| compound | symmetry | experimental value | method | result |
|---|---|---|---|---|
| Ca2IrSiCl | R3m | - | r2SCAN+rVV10 | D_calc 4.93 g cm⁻³; energy above the convex hull of competing phases 1 meV atom⁻¹; cohesive energy 5.03 eV per atom |
| WCrCl6 | P-31m | - | r2SCAN+U | D_calc 3.48 g cm⁻³; energy above the convex hull of competing phases 40 meV atom⁻¹ |
| phoenicochroite (lead chromate oxide) | - | density 7.01 g/cm³ (phoenicochroite) | r2SCAN+rVV10 | D_calc 7.21 g cm⁻³; energy above the convex hull of competing phases -31 meV atom⁻¹; cohesive energy 4.72 eV per atom |
| CoZr2Ge2 | C2/m | - | DFT-r2SCAN | D_calc 7.60 g cm⁻³; cohesive energy 5.53 eV per atom; Fermi-level density of states 0.49 per eV per atom |